## Ta2Si (I4/mcm, No. 140), +3% equibiaxial strain in (001), other strain components zero
r2SCAN results
lowest optical phonon at the zone centre (negative if imaginary): 104.7 cm⁻¹

## Pd9Sn2Sb (P4/mmm)
r2SCAN results
absorption of a small sphere in water (400 to 700 nm): 13 μm²/μm³
absorption of a small sphere in water (700 to 1350 nm): 2.6 μm²/μm³